Q: What does r2SCAN give for ErCuIn (P-62m)?
A: The electrons per atom (filled shells, In 5p) is 2.5 and the band centre from the Fermi level (filled shells, In 5p) is -2.59 eV.

Task: estimate the r2SCAN result for KCO2N5 (P21/c).
Answer: electrons per atom (filled shells, N 2p) 3.0 and band centre from the valence band top (filled shells, N 2p) -3.41 eV